First-principles data

formula, symmetry, method, result
RuAl2, #139, r²SCAN, unit cell volume 82.33 Å³; number of formula units Z 2
farringtonite magnesium orthophosphate, -, r2SCAN0, conventional cell volume 311.5 Å³; number of atoms in the cell 26
BaAuSn, #194, r²SCAN, volume of the conventional unit cell 192.6 Å³; number of formula units Z 2
Ga4PAs3, #156, revPBE, conventional cell volume 190.0 Å³; number of formula units Z 1
Ca2Au2Ge, #15, r²SCAN, unit cell volume 447.4 Å³; number of formula units Z 4
SrIn2Te2Se2, #22, r2SCAN+rVV10, unit cell volume 906.9 Å³; number of formula units Z 4; volume per atom 32.39 Å³
Pb2Si5C, #35, GGA-PBEsol, volume of the unit cell (16 atoms) 341.0 Å³; volume per atom 21.31 Å³
Ba2PCl, #166, GGA-PBEsol, cell volume (hexagonal axes) 407.0 Å³; number of formula units Z 3
RhIr2V3O12, #44, r2SCAN+U, conventional cell volume 1763 Å³; number of formula units Z 8; volume per atom 12.24 Å³
BaSrTiSnO6, #47, PET-OMat-S+D3(BJ) (machine-learned potential), volume of the conventional unit cell (10 atoms) 132.4 Å³; volume per atom 13.24 Å³
Sr2TlTaO6, #225, AM05, conventional cell volume 574.1 Å³; number of atoms in the cell 40
HfWO5, #6, PET-OMAD-S (machine-learned potential), unit cell volume (7 atoms) 95.25 Å³